Simulation summary

compound & space group & system & functional & remark & result \\
\hline
CaFeF₅ & C2/c, monoclinic & - & HSE06 & - & calculated direct gap Eg^dir 4.98 eV \\
Gd₂(CN₂)₃ & R-3c, rhombohedral & - & r2SCAN & - & convex hull distance ΔE_hull 22 meV atom⁻¹; cohesive energy 6.29 eV per atom; ρ 3.87 g/cm³ \\
Ra2AuInO4 & P4/mmm & +1.5% biaxial strain in the (110) plane & PBEsol & - & lowest zone-center optical phonon frequency (negative if imaginary) 50.48 cm⁻¹ \\
GaSb(100)/Bi₂OS₂(001) interface & - & - & r2SCAN+rVV10 & - & work of separation (WoS) 0.412 J/m2; shortest interatomic distance across the interface 2.51 angstrom; interface dipole potential step ΔV 0.345 eV \\
BaMoO₃ & P6₃/mmc, hexagonal & neutral O vacancy (site 1 of 2), 40-atom cell, from the pure elements & HSE06 & doubtful: it includes the strain energy of another functional's geometry & formation energy E_f 5.8 eV \\
V₂(PO₄)₃ & P-1, triclinic & - & r2SCAN+U & without LO-TO splitting & ω_max(Γ) 1210 cm⁻¹ \\
C₁₀H₉BrO₃ & P2₁, monoclinic & - & r2SCAN+rVV10 shifted to the HSE06 gap & - & direct-transition absorption onset at α = 1 × 10⁴ cm⁻¹ 4.55 eV; calculated onset–gap separation (E_onset − E_gap) 0.11 eV; direct-transition absorption onset at α = 10 × 10⁴ cm⁻¹ 4.84 eV; α_dir(589 nm) 0.00 per μm; ideal solar conversion efficiency of a 0.5 micron thick PV cell without phonon-assisted absorption 0.0 % \\
Mg₂ScNb₃N₆ & C2/m, monoclinic & - & r2SCAN & - & worst-axis ρ0λ 24.6 ×10⁻¹⁶ Ω m² \\
V₂W & Fd-3m, cubic & - & r2SCAN & - & main component Vzz of the EFG tensor at V 1.44 ×10²¹ V/m²; (Vxx − Vyy)/Vzz at the V site 0.00; absolute value of eQV_zz/h at the vanadium nucleus 1.81 MHz; max. NQR freq. (V) 0.389 MHz; main component Vzz of the EFG tensor at W 0.00 ×10²¹ V/m² \\
Dy(SO₄)F & Pnma, orthorhombic & - & r2SCAN & - & electron density-of-states effective mass 2.2 m₀; effective density of states for electrons at T = 300 K 8.3e+19 per cm³; gap to the next-higher conduction band 0.00 eV \\
Ca₃Ni₂O₇(100) surface & Cmc2₁, orthorhombic & O termination above Ca, from the bulk band edges & HSE06 & - & surface IP 4.8 eV \\
C₁₂H₁₈F₁₂FeN₆Sb₂ & R-3, rhombohedral & - & r2SCAN+rVV10 & - & fluorine 2p occupation number per atom 5.6; occupied F 2p band center relative to the valence band maximum -4.87 eV \\
Ca₂Ir₃Al₉ & C2/c, monoclinic & - & r2SCAN & - & density of states at the Fermi level 0.34 per eV per atom \\
Ta₂Mo₅ & R-3m, rhombohedral & - & r2SCAN & - & Fermi-level DOS including spin-orbit effects 0.44 per eV per atom \\
ScFe4Sb12 & Im-3 & - & r2SCAN & - & calculated electronic band gap 0.0 eV \\
SrGa₂O(BO₃)₂ & R32, rhombohedral & p-type transport & HSE06+SOC & The holes are so heavy that they may hop rather than move in bands, which the calculation assumes & absolute Seebeck coefficient S(T = 300 K) at doping level N = 1e+18 cm⁻³ 810 μV K⁻¹; absolute Seebeck coefficient S(T = 300 K) at doping level N = 1e+19 cm⁻³ 611 μV K⁻¹; absolute Seebeck coefficient S(T = 300 K) at doping level N = 1e+20 cm⁻³ 413 μV K⁻¹; absolute Seebeck coefficient S(T = 300 K) at doping level N = 1e+21 cm⁻³ 212 μV K⁻¹ \\